Simulation summary

When rhombohedral In₃BP₄ (R3m) is calculated with GFN1-xTB (tight binding), the lowest q = 0 optical phonon frequency ν_opt (minus sign if imaginary) is 31.67 cm-1.
When cubic Ti₃GaC (Pm-3m) is calculated with SevenNet-l3i5 (machine-learned potential), the lowest q = 0 optical phonon frequency ν_opt (minus sign if imaginary) is 132.8 cm-1.